First-principles data

Measurements on GaAs (zincblende, F-43m) find a density of 5.32 g/cm³ (300 K). According to PBEsol, GaAs [P63/mmc] has a theoretical density of 6.361 g/cm³, a nearest-neighbor distance averaged over all atoms of 2.664 Å, an a-axis length of 3.703 Å, a unit cell dimension c of 6.359 Å and an average nearest-neighbor distance at the 6-coordinate Ga site of 2.664 Å.
According to r2SCAN, NbTcAl [P4/nmm, no. 129] has a theoretical density of 7.80 g/cm³, an energy relative to the most stable decomposition products of -18 meV atom⁻¹, an energy of cohesion of 5.90 eV/atom and a Fermi-level density of states of 0.40 per eV per atom.
According to r2SCAN, La2NdCuAl2O9 [Imma, no. 74] has a theoretical density of 6.87 g/cm³ and an energy relative to the most stable decomposition products of 14 meV atom⁻¹.
According to r2SCAN+rVV10, a-Ti0.39Ta0.37Zr0.24O2.185 (remark: a learned potential made the glass) has a mass per unit volume of 5.93 g/cm³.
According to r2SCAN, RbLiCl2 [Cmcm] has a theoretical density of 2.53 g/cm³, an energy relative to the most stable decomposition products of -4 meV atom⁻¹ and an energy of cohesion of 3.39 eV/atom.
According to r2SCAN+rVV10, a-Si0.72Ca0.22P0.06O1.81 (remark: a learned potential made the glass) has a density (d) of 2.507 g/cm³, an E of 61.077 GPa, a mean number of nearest neighbours around a cation of 4.389, a mean bond length ⟨d⟩ of 1.840 Å and an energy of formation ΔEf of -3.023 eV/atom.
According to r2SCAN+rVV10, amorphous In61Si25Ga14 oxide (remark: a learned potential made the glass) has a density (d) of 5.577 g/cm³, an E of 92.311 GPa, a mean number of nearest neighbours around a cation of 5.070, a mean bond length ⟨d⟩ of 2.016 Å and an energy of formation ΔEf of -2.143 eV/atom.
At the r2SCAN level, CuMg2AlSe4 [I-42m, no. 121] shows a theoretical density of 3.95 g/cm³, an energy relative to the most stable decomposition products of 18 meV atom⁻¹ and an energy of cohesion of 3.72 eV/atom.
According to r2SCAN+rVV10, pyroxene-type BiGaO3 has a theoretical density of 7.90 g/cm³, an energy relative to the most stable decomposition products of 16 meV atom⁻¹ and an energy of cohesion of 4.53 eV/atom.
At the r2SCAN level, TiNb2O6 [P321] shows a theoretical density of 5.42 g/cm³, an energy relative to the most stable decomposition products of 49 meV atom⁻¹ and an energy of cohesion of 6.77 eV/atom.
At the r2SCAN+rVV10 level, InGa3Sb4 [P-43m, no. 215] shows a theoretical density of 5.62 g/cm³, an energy relative to the most stable decomposition products of 14 meV atom⁻¹ and an energy of cohesion of 3.06 eV/atom.
According to r2SCAN, La2Rh3Ga [R-3m, no. 166] has a theoretical density of 9.53 g/cm³, an energy relative to the most stable decomposition products of -22 meV atom⁻¹, an energy of cohesion of 5.37 eV/atom and a Fermi-level density of states of 0.38 per eV per atom.
According to r2SCAN, TiMnH [R3, no. 146] has a theoretical density of 5.22 g/cm³, an energy of cohesion of 3.63 eV/atom and a Fermi-level density of states of 0.28 per eV per atom.
According to r2SCAN, V2Co3Ni [C2, no. 5] (remark: doubtful) has a theoretical density of 8.217 g/cm³, a nearest-neighbor distance averaged over all atoms of 2.480 Å, an a-axis length of 4.318 Å, a unit-cell parameter b of 7.669 Å, a unit cell dimension c of 4.318 Å and a conventional unit cell angle β of 107.5 degrees.
According to r2SCAN+rVV10, TlBiW2O8 [C2/c, no. 15] has a theoretical density of 9.18 g/cm³, an energy relative to the most stable decomposition products of -17 meV atom⁻¹ and an energy of cohesion of 5.76 eV/atom.
According to optB86b-vdW, CaCu5-type SrCu5 has a theoretical density of 7.10 g/cm³, an energy relative to the most stable decomposition products of -22 meV atom⁻¹ and a Fermi-level density of states of 0.48 per eV per atom.
According to r2SCAN, ZrIrPtNi [Pmmm, no. 47] has a theoretical density of 14.88 g/cm³, a nearest-neighbor distance averaged over all atoms of 2.731 Å, an a-axis length of 3.839 Å, a unit-cell parameter b of 3.887 Å and an average nearest-neighbor distance at the 12-coordinate Zr site of 2.768 Å.
In experiments on KNH2 (P21/m), the density is 1.59 g/cm³. According to r2SCAN, KNH2 (potassium amide) [P21/m, no. 11] has a theoretical density of 1.75 g/cm³ and an energy of cohesion of 3.00 eV/atom.
At the r2SCAN level, Zr4FePt [I422, no. 97] shows a theoretical density of 8.59 g/cm³, an energy relative to the most stable decomposition products of 60 meV atom⁻¹, an energy of cohesion of 5.93 eV/atom and a Fermi-level density of states of 0.99 per eV per atom.
According to r2SCAN, Cd3ZnO4 [Cmmm, no. 65] has a theoretical density of 7.820 g/cm³, an a-axis length of 6.551 Å, a unit-cell parameter b of 9.201 Å, a unit cell dimension c of 3.288 Å and an average nearest-neighbor distance at the 6-coordinate Cd site of 2.347 Å.
According to r2SCAN+rVV10, Al(OH)2Cl·2H2O [C2/c, no. 15] has a theoretical density of 1.81 g/cm³.
At the r2SCAN+U level, Be19CrO20 [P-3m1, no. 164] shows a theoretical density of 3.20 g/cm³, an energy relative to the most stable decomposition products of 19 meV atom⁻¹ and a Fermi-level density of states of 0.01 per eV per atom.
According to r2SCAN+rVV10, CrNbRuSe6 [P1, no. 1] has a theoretical density of 6.36 g/cm³, an energy relative to the most stable decomposition products of 56 meV atom⁻¹, an energy of cohesion of 4.42 eV/atom and a Fermi-level density of states of 0.27 per eV per atom.
At the r2SCAN level, Zr2Pd4ZnGa [P-6m2, no. 187] (periodic 2/2 multilayer) shows a theoretical density of 9.057 g/cm³, a nearest-neighbor distance averaged over all atoms of 2.650 Å, an a-axis length of 4.290 Å, a unit cell dimension c of 17.10 Å, a mean Ga–neighbor distance (6 nearest neighbors) of 2.586 Å and a mean Zn–neighbor distance (6 nearest neighbors) of 2.588 Å.